optB88-vdW run on CaAl₂Si₂ (space group P3̄m1) finished: cell volume V (5 atoms) = 105.6 Å³, volume per atom = 21.11 Å³
r2SCAN+rVV10 run on Tl₃UNp₂S₆ (space group C2/m) finished: cell volume (24 atoms) = 650.2 Å³
r²SCAN run on lithium strontium orthosilicate (space group P3₁21) finished: unit cell volume (Z = 3) = 270.7 Å³
GGA-PBEsol run on Sc3MoN (space group Pm-3m) finished: unit-cell volume (5 atoms) = 82.14 Å³
r²SCAN run on Zr2CuAu (space group P4mm) finished: unit cell volume (4 atoms) = 74.68 Å³
HSE run on Zr₄Ru₃Rh (space group Amm2) finished: volume of the unit cell (16 atoms) = 280.3 Å³
HSE run on aluminum nitride (space group P4₂/mnm) finished: volume of the unit cell = 86.39 Å³, number of atoms in the cell = 8
MACE-MPA-0 (machine-learned potential) run on Sr₂PdO₃ (space group Immm) finished: conventional cell volume = 187.5 Å³, number of atoms in the cell = 12, volume per atom = 15.63 Å³
r2SCAN+U run on Fe2O3 (space group Ia-3) finished: cell volume = 836.0 Å³, number of atoms in the cell = 80
r²SCAN run on AuVS₂ (space group R3̄m) finished: cell volume V (hexagonal axes, Z = 3) = 227.2 Å³
HSE run on Ca₂MgTeS₂ (space group Immm) finished: cell volume V (12 atoms) = 288.8 Å³
HSE run on trigonal hafnium molybdate (space group P3̄m1) finished: unit cell volume = 193.8 Å³, number of formula units Z = 1
r²SCAN run on ordered HfSn₀.₅Si₀.₅O₄ (space group I4̄m2) finished: volume of the unit cell = 283.9 Å³, number of atoms in the cell = 24
r²SCAN run on Li₂PbIrCl₈ (space group P2/m) finished: unit cell volume = 281.4 Å³, number of atoms in the cell = 12, volume per atom = 23.45 Å³
HSE run on YWB₄ (space group Pbam) finished: unit cell volume (Z = 4) = 252.0 Å³
r²SCAN run on Ti₅Fe₄Cu (space group P4/mmm) finished: cell volume = 133.2 Å³, number of atoms in the cell = 10